Mo3Fe3Ge2 (space group Pmmm, No. 47) / DFT-PBEsol (remark: another spin order may be lower) / net moment: 5.94 μB/formula unit
SmInSe2 (space group R-3m, No. 166) / PBEsol+SOC (remark: other calculations of this phase find no net moment) / magnetic moment: 5.37 μB/formula unit
Sr2TiIrO6 (space group C2/m) / DFT-r2SCAN / total magnetic moment: 1.0 μB/formula unit
V4TiO8 (space group C2/m, No. 12) / DFT-PBEsol (remark: not the ground state) / magnetic moment: 7.22 μB per formula unit
AgCo3CuAl3 (space group P4mm, No. 99) / DFT (LDA) (remark: another spin order may be lower) / magnetic moment per formula unit: 3.16 μB
MgCd2Te3 (space group Cmc2_1, No. 36) / r2SCAN+rVV10 / magnetic moment: 0.00 μB/formula unit
Ca2NiV2O9 (space group P-1, No. 2) / r2SCAN+U (remark: the magnetic order is undecided) / magnetic moment per formula unit: 1.00 μB
NaTaTe2 (space group P6_3/mmc, No. 194) / r2SCAN+rVV10 / total magnetic moment: 0.00 μB per formula unit